DFT results

* TiSn$_2$Pt$_2$S$_{10}$ (space group P3m1, No. 156): mBEEF hole effective mass (harmonic mean over directions) 1.968 m_0
* CsLiZnTe$_2$ (space group P3m1, No. 156): MVS hole effective mass (harmonic mean over directions) 0.617 m_0
* CsPN$_2$ (space group Fd$\bar{3}$m, No. 227): HSE06 (remark: doubtful) hole effective mass (harmonic mean over directions) 0.667 m_0
* BaPbF$_6$ (space group R$\bar{3}$, No. 148): MN15-L (remark: doubtful) hole effective mass (harmonic mean over directions) 2.685 m_0
* Ca$_2$MgO$_3$ (space group P$\bar{3}$m1, No. 164): r²SCAN hole effective mass (harmonic mean over directions) 0.945 m_0
* BaSr3S4 (space group Cmmm): PBEsol hole effective mass (harmonic mean over directions) 0.515 m_0, Hill shear modulus 31.73 GPa, Young's modulus (Voigt–Reuss–Hill average) 78.89 GPa, polycrystalline Poisson's ratio ν (Hill average) 0.243, longitudinal sound velocity v$_l$ (polycrystalline) 4.877 km/s, isotropic aggregate V$_S$ 2.840 km/s
* ordered ZnS$_{0.8}$Te$_{0.2}$ (space group I$\bar{4}$m2, No. 119): r2SCAN+D3(BJ) hole effective mass (harmonic mean over directions) 0.471 m_0
* CaInO$_6$I (space group P312, No. 149): PBEsol hole effective mass (harmonic mean over directions) 4.122 m_0, Hill shear modulus 44.41 GPa, Young's modulus (Voigt–Reuss–Hill average) 115.1 GPa, elastic stiffness c11 207.6 GPa, elastic stiffness c12 107.1 GPa
* KAgZn3SO3 (space group Cm): r²SCAN (remark: doubtful) hole effective mass (harmonic mean over directions) 0.743 m_0
* Pb4SnS2Se3 (space group R3m): r²SCAN (remark: doubtful) hole effective mass (harmonic mean over directions) 0.119 m_0
* ordered Cd$_{0.8}$Zn$_{0.2}$Se$_{0.6}$S$_{0.2}$Te$_{0.2}$ (space group C2, No. 5): r²SCAN (remark: doubtful) hole effective mass (harmonic mean over directions) 0.278 m_0
* InCuS$_2$ (space group R$\bar{3}$m, No. 166): revTPSS (remark: doubtful) hole effective mass (harmonic mean over directions) 0.767 m_0 [measured: InCuS2 (roquesite, I-42d): hole mass = 1.3 m_e (Hall effect)]